Simulation summary

[DFT-HSE06] tetragonal WNbLiO₆ (P4̄2₁m): volume of the conventional unit cell = 203.0 Å³, number of formula units Z = 2, volume per atom = 11.28 Å³